[r2SCAN and r2SCAN+rVV10] SbPS [#1]: highest polar longitudinal frequency = 460 cm-1
[r²SCAN] InAg4F7 [#2]: highest polar longitudinal frequency = 581 cm-1
[r2SCAN+rVV10 and PBEsol+U] Cs2MnSnTe4 [Fddd]: highest polar longitudinal frequency = 209 cm-1
[r²SCAN] SnHg2SiP4 [#82]: highest polar longitudinal frequency = 463 cm-1
[r2SCAN and HSE06] VAlY3S7 [#173]: highest polar longitudinal frequency = 501 cm-1
[r2SCAN+rVV10 and HSE06] GaMnLa3Se7 [#173]: highest polar longitudinal frequency = 278 cm-1
[r2SCAN and r2SCAN+rVV10] Ga2SbP [#115]: highest polar longitudinal frequency = 345 cm-1
[r2SCAN+U and HSE06] Cr2F7 [#74]: highest polar longitudinal frequency = 815 cm-1
[r2SCAN and r2SCAN+rVV10] LaSrSbTe [#160]: highest polar longitudinal frequency = 169 cm-1
[r²SCAN] KCuC2 [P42/mmc]: highest polar longitudinal frequency = 684 cm-1
[r2SCAN and r2SCAN+rVV10] Hf2CsBr9 [#13]: highest polar longitudinal frequency = 251 cm-1
[r²SCAN] KZnCO3F [#188]: highest polar longitudinal frequency = 1553 cm-1
[r²SCAN] rubidium oxalate [#14]: highest polar longitudinal frequency = 1640 cm-1
[r2SCAN+U and HSE06] vanadium(II) phosphate [#14]: highest polar longitudinal frequency = 1171 cm-1
[r²SCAN] Mg5SrP4 [#164]: highest polar longitudinal frequency = 400 cm-1
[r2SCAN+rVV10 and HSE06] CeKS2 [#166]: highest polar longitudinal frequency = 298 cm-1
[r2SCAN and r2SCAN+rVV10] SmNaSe2 [#166]: highest polar longitudinal frequency = 219 cm-1
[r2SCAN+U and HSE06] V4Ca3SrO12 [#6]: highest polar longitudinal frequency = 834 cm-1
[r²SCAN] Li3GaSiO5 [Pna21]: highest polar longitudinal frequency = 1080 cm-1
[r2SCAN and r2SCAN+rVV10] bismuth sulfide [#12]: highest polar longitudinal frequency = 290 cm-1
[r2SCAN and r2SCAN+rVV10] CaLaAsSe [R3m]: highest polar longitudinal frequency = 248 cm-1
[r2SCAN and r2SCAN+rVV10] Sn2Ba3P4 [#14]: highest polar longitudinal frequency = 336 cm-1
[r²SCAN] GaInCu2S4 [#82]: highest polar longitudinal frequency = 365 cm-1
[GGA-PBEsol] weberite-type NbGd3O7 [#20]: highest polar longitudinal frequency = 831 cm-1
[r2SCAN+U and HSE06] NbCrMnO6 [#102]: highest polar longitudinal frequency = 801 cm-1
[r²SCAN] Be2Sn2As3P [C2]: highest polar longitudinal frequency = 556 cm-1
[r²SCAN] InAg2AsS4 [#1]: highest polar longitudinal frequency = 346 cm-1